| Formula | Symmetry | System | Functional | Remark | Result |
|---|---|---|---|---|---|
| La<sub>2</sub>RhAgZn intermetallic | P2<sub>1</sub>/m | - | r²SCAN | - | electrons per atom (filled shells, Ag 4d) 9.8; band centre from the Fermi level (filled shells, Ag 4d) -5.19 eV; electrons per atom (filled shells, Zn 3d) 10; band centre from the Fermi level (filled shells, Zn 3d) -7.34 eV |
| yttrium bismuth scandium oxide (YBi<sub>2</sub>ScO<sub>6</sub>) | R3 | (11-20)-oriented surface, terminated by O over O, O and YBi<sub>2</sub>Sc, from the bulk band edges | HSE06 | - | surface ionization energy 6.8 eV |
| Ba2Pd(AsO4)2 | C2/m | (20-1) surface, ending in Ba over O, from the bulk band edges | r²SCAN | - | surface electron affinity 2.5 eV |
| rubidium copper aluminum fluoride (RbCuAlF<sub>6</sub>) | Pnma | - | r2SCAN+U | - | nearest neighbours (Al–F) 1.79 Å; nearest neighbours (Cu–F) 1.89 Å; nearest neighbours (Rb–F) 2.94 Å |
| tetragonal TiAl<sub>3</sub> (001) with a cubic TaC (100) overlayer | - | - | r2SCAN+rVV10 | - | work of separation 2.74 J/m²; shortest distance across 2.18 Å; contact potential -0.686 eV |
| wurtzite-stannite Cu2HgGeS4 | Pmn21 | N on S's site, site 2a at 0 0.71 0.65 | r2SCAN with HSE06 band edges | - | transition level above valence band (0/-1) 0.06 eV; transition level below conduction band (0/-1) 1.13 eV |
| La<sub>4</sub>MgIr intermetallic | F-43m | (100)-oriented surface, terminated by 2 Mg over La | r²SCAN | - | work function 3.1 eV |
| UCs<sub>4</sub>Ge<sub>8</sub>O<sub>20</sub> | P2<sub>1</sub>/c | - | r2SCAN+U shifted to the HSE06 gap | - | refractive index at 589 nm (at 7° from a) 1.71; refractive index at 589 nm (nearly perpendicular to the ab plane) 1.72; refractive index at 589 nm (along b) 1.75 |
| amorphous Si<sub>0.73</sub>Ca<sub>0.27</sub>O<sub>0.957</sub>N<sub>0.515</sub> | - | - | r2SCAN+rVV10 | a learned potential made the glass | density 2.757 g/cm³; Young's modulus 98.876 GPa; mean coordination of the cations 4.551; mean bond length 1.947 Å; formation energy -2.383 eV/atom |
| La3Ir2Pd2Si4 | Immm | - | r²SCAN | - | unscreened plasma energy of free electrons 2.85 eV; least unscreened plasma energy over polarisations 2.54 eV; lowest plasmon 14.58 eV; sunlight absorbed by an opaque piece 50 %; daylight through a 10 nm film 37 %; width of hyperbolic range 0.00 eV |
| AlSr<sub>2</sub>BaO<sub>4</sub>F | I4/mcm | hole carriers | HSE06+SOC | - | Seebeck coefficient at 900 K (doping 1e+18 per cm³) 785 μV/K; Seebeck coefficient at 900 K (doping 1e+19 per cm³) 587 μV/K; Seebeck coefficient at 900 K (doping 1e+20 per cm³) 389 μV/K; Seebeck coefficient at 900 K (doping 1e+21 per cm³) 192 μV/K |
| Cs<sub>2</sub>PF<sub>8</sub> | C2/m | - | r²SCAN | - | energy above hull 48 meV/atom; cohesive energy 3.79 eV/atom; density 3.18 g/cm³ |
| C8H4As2 | P21/c | at 4 GPa | HSE06+D3 | - | lattice constant a 3.804 Å; lattice constant b 7.994 Å; lattice constant c 11.18 Å; density 2.512 g/cm³; mean distance to the nearest neighbour 1.253 Å; shortest distance from H to its first shell of neighbours 1.080 Å |
| Ba2MgZn | P4/mmm | - | r²SCAN | - | mean Bader charge (Ba) 0.97 e; mean Bader charge (Mg) -0.78 e; mean Bader charge (Zn) -1.16 e |
| VFeIrGa intermetallic | F-43m | - | r²SCAN | - | plasma frequency 2.61 eV; rms Fermi velocity 3.06 ×10⁵ m/s; resistivity times mean free path 24.0 ×10⁻¹⁶ Ω m² |
| rock-salt NdS (100) with a body-centered tetragonal In (101) overlayer | - | - | r2SCAN+rVV10 | - | work of separation 1.04 J/m²; shortest distance across 3.30 Å; contact potential 1.57 eV |
| Ag<sub>4</sub>Zn intermetallic | I4/m | - | r²SCAN | - | resistivity times mean free path along worst axis 8.58 ×10⁻¹⁶ Ω m² |
| Ga<sub>2</sub>CdSiN<sub>4</sub> | I-42m | at 10 GPa | HSE06 | - | lowest optical phonon at the zone centre (negative if imaginary) 157.3 cm⁻¹ |
| silver technetium iodide (Ag<sub>2</sub>TcI<sub>6</sub>) | R-3 | - | r2SCAN+rVV10 | - | mean Bader basin volume (Ag) 20.8 Å³; mean Bader basin volume (Tc) 16.1 Å³; mean Bader basin volume (I) 39.9 Å³ |
| C<sub>10</sub>H<sub>14</sub>MnN<sub>4</sub>O<sub>8</sub> | P-1 | - | r2SCAN+rVV10 | - | mean Bader charge (Mn) 1.57 e; mean Bader charge (C) 0.57 e; mean Bader charge (O) -1.27 e; mean Bader charge (N) -0.73 e; mean Bader charge (H) 0.42 e |
| BaH<sub>2</sub>TeO<sub>2</sub>F<sub>4</sub> | Pmn2<sub>1</sub> | - | r²SCAN | - | mean Bader charge (Ba) 1.75 e; mean Bader charge (H) 0.63 e; mean Bader charge (Te) 2.63 e; mean Bader charge (O) -1.25 e; mean Bader charge (F) -0.78 e |
| Pr4Bi3 | I-43d | - | r2SCAN+rVV10 | - | rms displacement along one axis at 0 K (Pr) 0.039 Å; rms displacement along one axis at 0 K (Bi) 0.035 Å |
| rubidium sodium tin iodide (RbNa<sub>2</sub>Sn<sub>2</sub>I<sub>7</sub>) | Imm2 | - | r2SCAN+rVV10 | - | band centre from the valence band top (filled shells, I 5p) -2.55 eV |
| CH<sub>8</sub>AsN<sub>3</sub>O<sub>4</sub> | P2<sub>1</sub>/c | at 8 GPa | DSH | - | calculated smallest direct gap 7.834 eV |